Q: What does r²SCAN give for intermetallic Sc$_2$NiIn (P4/mmm, #123)?
A: The unit-cell volume is 75.92 Å³, the number of formula units Z is 1 and the volume per atom is 18.98 Å³.

Task: estimate the OFR2 result for the yttrium carbide Y$_3$C (R-3m, #166).
Answer: unit-cell volume (hexagonal axes) 300.7 Å³ and number of formula units Z 3

Q: What does PBE give for the lithium nickel zinc silicide Li$_4$NiZnSi$_2$ (P-4m2, #115)?
A: The unit-cell volume is 100.7 Å³ and the number of formula units Z is 1.

Task: estimate the r²SCAN result for SmPd2As2 (I4/mmm, #139).
Answer: unit-cell volume (10 atoms) 187.8 Å³

Task: estimate the PBEsol result for the rubidium sodium hydride RbNa$_2$H$_3$ (Immm, #71).
Answer: unit-cell volume 215.9 Å³, number of formula units Z 2 and volume per atom 17.99 Å³

Q: What does r²SCAN give for TaNb2W2Mo4 (C2/m)?
A: The unit-cell volume (Z = 2) is 294.7 Å³.

Q: What does r²SCAN+D4 give for alpha-TiNI?
A: The unit-cell volume (Z = 2) is 126.4 Å³.

Q: What does PBEsol give for Sr$_2$TaNbN$_2$O$_4$ (I4, #79)?
A: The unit-cell volume is 260.7 Å³, the number of formula units Z is 2 and the volume per atom is 13.04 Å³.

Q: What does PBEsol give for antiperovskite Ca$_3$PbO?
A: The unit-cell volume (5 atoms) is 110.9 Å³.

Task: estimate the LDA result for rock-salt RbCl (Fm-3m).
Answer: unit-cell volume (8 atoms) 259.4 Å³

Q: What does PBEsol give for intermetallic Ba$_2$Ni$_4$Zn$_3$Ga (P-4m2, #115)?
A: The unit-cell volume (10 atoms) is 182.5 Å³ and the volume per atom is 18.25 Å³.

Q: What does MACE-MPA-0 (machine-learned potential) give for the hafnium molybdenum nitride Hf$_4$MoN$_5$ (R-3m, #166)?
A: The unit-cell volume (hexagonal axes, 30 atoms) is 343.9 Å³.

Q: What does PBEsol give for Ta4HfW5 (P4/mmm)?
A: The unit-cell volume (Z = 1) is 167.7 Å³.

Q: What does PBEsol give for BeZn3Te4 (P3m1)?
A: The unit-cell volume (8 atoms) is 211.5 Å³.

Q: What does PET-OMat-S+D3(BJ) (machine-learned potential) give for Cu2SeSO8 (Amm2, #38)?
A: The unit-cell volume is 279.5 Å³ and the number of formula units Z is 2.

Task: estimate the PET-OMat-S+D3(BJ) (machine-learned potential) result for Na$_2$CO$_3$ (C2/m, #12).
Answer: unit-cell volume (Z = 4) 273.6 Å³

Task: estimate the LDA result for erniggliite (Tl$_2$As$_2$SnS$_6$).
Answer: unit-cell volume 261.4 Å³ and number of formula units Z 1

Q: What does r²SCAN+rVV10 give for the potassium sodium beryllium fluoride KNaBe$_2$F$_6$ (P1, #1)?
A: The unit-cell volume is 138.6 Å³ and the number of formula units Z is 1.

Q: What does r²SCAN+rVV10 give for the magnesium mercury telluride MgHg$_4$Te$_5$ (P3m1, #156)?
A: The unit-cell volume is 690.4 Å³ and the number of formula units Z is 2.

Q: What does LDA give for Sn3CGe2 (P3m1)?
A: The unit-cell volume (6 atoms) is 138.1 Å³.

Task: estimate the r²SCAN result for LaTaO$_3$(TeO$_3$) (Pna2$_1$, #33).
Answer: unit-cell volume 508.3 Å³ and number of formula units Z 4

Q: What does r²SCAN give for the sodium barium indium oxide NaBa$_2$InO$_4$ (P4/mmm, #123)?
A: The unit-cell volume is 156.0 Å³ and the number of formula units Z is 1.

Q: What does r²SCAN give for La4CoCu2 (C2/m)?
A: The unit-cell volume is 382.5 Å³ and the number of formula units Z is 2.

Task: estimate the PET-MAD-S 1.6 (machine-learned potential) result for the aluminum molybdenum nitride AlMoN$_2$ (P-3m1, #164).
Answer: unit-cell volume (Z = 1) 36.58 Å³